Dy(IO3)3 [P21/c] | r2SCAN | mean Bader basin volume V_Bader of Dy 13.2 Å3 | mean Bader basin volume V_Bader of I 16.4 Å3 | mean Bader basin volume V_Bader of O 15.0 Å3